## ZrCaLi$_2$F$_8$ (space group I$\bar{4}$, No. 82)
r²SCAN shifted to the HSE06 gap results
threshold energy for direct absorption of 1 per micrometer: 8.60 eV
calculated offset of the absorption onset above the band gap: 0.05 eV
threshold energy for direct absorption of 10 per micrometer: 8.98 eV
direct absorption coefficient at 589 nm: 0.00 per μm
ideal solar cell efficiency η (thickness L = 0.5 μm, direct absorption): 0.0 %

## TaNd$_3$O$_7$ (space group Cmcm, No. 63)
r2SCAN meta-GGA results
B/G: 1.88
compressional wave velocity: 6.07 km s⁻¹
transverse elastic wave velocity v$_t$: 3.39 km s⁻¹
average sound speed v$_{avg}$: 3.77 km s⁻¹
characteristic Debye temperature Θ: 460 K
κ$_{ph}$,min: 1.2 W m⁻¹ K⁻¹

## C$_6$H$_5$IO (space group P2$_1$2$_1$2$_1$, No. 19)
r²SCAN+rVV10 shifted to the HSE06 gap results
n (E ∥ a, λ = 589 nm): 1.80
refractive index for 589 nm light polarised parallel to the b-axis: 1.91
refractive index along the c axis at 589 nm: 1.96

## Au2BiSb3 (space group R-3)
r²SCAN+rVV10 results
calculated E$_g$^SOC: 0.00 eV

## Mn3W(PO4)6 (space group R3)
r²SCAN+U results
elastic stiffness C11: 154 GPa
elastic stiffness C12: 21.0 GPa
elastic stiffness C13: 49.4 GPa
elastic stiffness C33: 110 GPa
elastic stiffness C44: 66.5 GPa
elastic stiffness C14: -9.0 GPa

## Sb$_4$S$_5$ (space group P2$_1$, No. 4)
N12-SX results
calculated band-gap energy: 2.11 eV

## W$_3$Ca$_2$O$_8$ (space group Cm, No. 8)
HSE06+SOC results
undoped Seebeck coefficient at 900 K: -72 μV/K

## Sr6N2Te3 (space group I4/mmm), at 300 K
r²SCAN+rVV10 results
frequency at which the normalised accumulated lattice thermal conductivity reaches 50%: 54 1/cm
frequency at which the normalised accumulated lattice thermal conductivity reaches 90%: 295 1/cm

## K$_3$NaS$_2$O$_6$ (space group P$\bar{3}$m1, No. 164)
HSE06 hybrid DFT results
calculated band-gap energy: 6.19 eV

## UKBS$_4$ (space group P2$_1$/m, No. 11)
r2SCAN meta-GGA results
CBM effective mass: 4.20 m_e

## Sc$_2$AgAsSe$_2$ (space group I$\bar{4}$m2, No. 119), +3% axial strain along [100] at fixed cross-section
GGA-PBEsol results
lowest Γ-point phonon frequency excluding acoustic modes (imaginary reported as negative): 28.75 1/cm
ε$_∞$ (isotropic average): 7.973
direction-averaged n(0): 2.824

## CuInZrSeS2 (space group Cmcm)
r²SCAN shifted to the HSE06 gap results
calculated offset of the absorption onset above the band gap: 0.16 eV
threshold energy for direct absorption of 10 per micrometer: 2.26 eV
direct absorption coefficient at 589 nm: 8.9 per μm
ideal solar cell efficiency η (thickness L = 0.5 μm, direct absorption): 28.4 %

## LaYS3 (space group Pnma)
r2SCAN meta-GGA results
elastic stiffness C44: 42.5 GPa
elastic stiffness C55: 40.6 GPa
elastic stiffness C66: 51.1 GPa

## Cu$_7$Pt$_3$ (space group Amm2, No. 38)
GGA-PBEsol results
formation energy per atom: -0.09 eV/atom

## Os2Fe4GaSn (space group Amm2), +2.4% biaxial strain in the (010) plane
LAK results
density of states within about 0.2 eV of the Fermi energy: 0.425 states/eV per atom
DOS spin polarization near E$_F$: -27.29 %
highest spin moment of any atom: 2.962 μB

## In7IrTaO8 (space group F-43m)
r2SCAN meta-GGA results
elastic stiffness C11: 207 GPa
elastic stiffness C12: 66.0 GPa
elastic stiffness C44: 35.6 GPa